DFT results

We ran r²SCAN on ordered Mg0.8Zn0.2Se [Cmc21] and found that its shear modulus G is 19 GPa and its Young's modulus is 51 GPa.
We ran r²SCAN on Ti5NbFe4 [P4/mmm] and found that its DOS(EF) is 0.35 per eV per atom.
We ran r²SCAN on delta′-strontium metasilicate (10-2) (top layer O (out of SrO), then Sr (out of SrO) and Si, from the bulk band edges) and found that its surface electron affinity is 0.1 eV.
We ran r²SCAN on Li2UPd5 [I4/mmm] and found that its intraband plasma frequency is 2.18 eV, its root mean square (RMS) electron velocity on the Fermi surface is 2.72 ×10⁵ m/s, its interconnect figure of merit ρλ is 33.6 ×10⁻¹⁶ Ω m², its min. plasma freq. is 1.92 eV, its largest principal plasma frequency is 2.30 eV and its resistivity scaling figure of merit ρλ for the best axis is 31.9 ×10⁻¹⁶ Ω m².
When Rb2MgU2Te6 [C2/m] is calculated with r2SCAN+rVV10, the energy above hull (E_hull) is 42 meV atom⁻¹, the cohesive energy (E_coh) is 3.87 eV/atom, the D_calc is 5.56 g cm⁻³ and the heat of formation with spin-orbit effects included is -1.101 eV/atom.
When CaCdSnO4 [Imma] is calculated with r²SCAN, the mean atoms-in-molecules (AIM) basin volume for Ca is 14.1 Å^3, the mean atoms-in-molecules (AIM) basin volume for Cd is 14.9 Å^3, the mean atoms-in-molecules (AIM) basin volume for Sn is 10.3 Å^3 and the mean atoms-in-molecules (AIM) basin volume for O is 15.4 Å^3.
When hole carriers in LaCoC2 [Cc] is calculated with r2SCAN + spin-orbit coupling (remark: The undoped crystal's own electrons and holes change the coefficient by 10 μV/K or more up to 10²⁰ per cm³ at 300 K, up to 10²¹ at 600 K and up to 10²¹ at 900 K, and the second set's often at heavier doping and lower temperature too. Those values, of which some even have their sign reversed, hang on the gap, and on giving electrons and holes the same relaxation time. r2SCAN usually makes a gap too narrow. HSE06 gives these bands a gap of 0.31 eV), the thermopower S with 1e+18 carriers/cm³ at 900 K is -33 μV K⁻¹, the thermopower S with 1e+19 carriers/cm³ at 900 K is -32 μV K⁻¹, the thermopower S with 1e+20 carriers/cm³ at 900 K is -20 μV K⁻¹ and the thermopower S with 1e+21 carriers/cm³ at 900 K is 64 μV K⁻¹.
When PbSiGe2 [Amm2] (uniaxial strain ∥ [100]: +1.6%, transverse dimensions constant) is calculated with HSE, the theoretical VBM–CBM gap is 0.0 eV.
When Li on the Ca site in CaPdP2O7 [Imma] (at the allowed chemical potentials that minimize its formation energy) is calculated with r2SCAN with HSE06 band edges, the formation energy E_f of the defect with charge 0 for a Fermi level at the top of the valence band is 1.14 eV and the formation energy E_f of the defect with charge -1 for a Fermi level at the top of the valence band is 1.28 eV.
When Sr2PAt [R-3m] is calculated with r2SCAN+rVV10 shifted to the HSE06 gap, the zero-frequency electronic refractive index is 2.36, the ε∞ is 5.55, the n at 589 nm is 2.61, the long-wavelength birefringence is 0.014, the double refraction for 589 nm light is 0.027 and the photon energy at which the direct absorption coefficient reaches 1 μm⁻¹ is 2.45 eV.
When a-C61B19H12N8 (density 2.647 g/cm³) is calculated with r2SCAN+rVV10 (remark: a learned potential made the glass; the glass is under strong stress), the κ_min (Cahill-Pohl, 300 K) is 1.9 W m⁻¹ K⁻¹, the glass-limit thermal conductivity from Cahill's formula for T ≫ ΘD is 4.5 W m⁻¹ K⁻¹, the speed of sound (longitudinal) is 13.3 km s⁻¹ and the transverse acoustic velocity is 7.59 km s⁻¹.
When Sr2CuGa7 [P-4m2] is calculated with r²SCAN, the highest phonon energy ħω_max is 28 meV.
When MoO2(OH)2·H2O [Pc] is calculated with r2SCAN+rVV10, the formation enthalpy is -1.4 eV/atom. As measured, H2MoO4(H2O) (yellow, P21/c) has a formation enthalpy of -1359.8 kJ/mol.
When Pb on top of a-HfO2 is calculated with r²SCAN (remark: a learned potential made the glass), the separated-electrode WF is 3.85 eV and the W_sep (unrelaxed) is 0.238 J/m².
We ran r²SCAN on Sr2Ca2P2O [I4/mmm] and found that its formation enthalpy is -1.9 eV/atom.
When SnGe5C2 [Cmm2] is calculated with HSE12s, the theoretical VBM–CBM gap is 0.0 eV.
We ran r²SCAN on InB5O8(OH)2 [C2] (at 300 K) and found that its Λ_median of heat-carrying phonons is 98 nm, its median group speed of heat-conducting phonon modes is 4.6 km s⁻¹ and its median τph (heat carriers) is 19 ps.
When AlPS4 (aluminium thiophosphate) [C2/m] is calculated with r2SCAN+rVV10, the E_exfol is 16.4 meV Å⁻², the energy per atom required to isolate a layer from the bulk is 54 meV atom⁻¹, the ionisation energy of the monolayer is 6.51 eV and the 1L electron affinity is 3.96 eV.
We ran GGA-PBEsol on Li6TaBiO8 [Fmm2] (-1% uniaxial strain along [010]) and found that its average electron effective mass is 0.97 m_0.
We ran r2SCAN+rVV10 on FeTc2O8 [C2/m] and found that its formation enthalpy is -1.5 eV/atom.
We ran r2SCAN+rVV10 on Na3Sr2EuBiAs2 [Amm2] and found that its density-of-states mass of conduction electrons is 0.13 m_0, its effective density of states in the conduction band at 300 K is 1.1e+18 cm^-3, its energy offset of the next same-spin conduction band is 0.39 eV, its absolute energy difference between the majority- and minority-spin conduction band edges is 0.20 eV, its hole effective mass is 8.0 m_0 and its effective hole mass for density of states calculations is 5.2 m_0.
We ran r²SCAN on FeCu [P4/mmm] and found that its volume is 12 Å³ per atom.
When LaAlSeS [Pm] ((001) in-plane biaxial strain of -0.8%) is calculated with HISS, the theoretical direct gap Eg,dir is 1.663 eV, the strain energy per atom is 1.277 meV atom⁻¹ and the mean in-plane stress σ∥ (positive = tensile) is -1.081 GPa.
When C24H18N6O2 [P-1] is calculated with r2SCAN+rVV10 shifted to the HSE06 gap, the zero-frequency electronic refractive index is 1.98, the ε∞ is 3.93, the n at 589 nm is 2.17, the long-wavelength birefringence is 0.751, the double refraction for 589 nm light is 1.091 and the photon energy at which the direct absorption coefficient reaches 1 μm⁻¹ is 2.64 eV.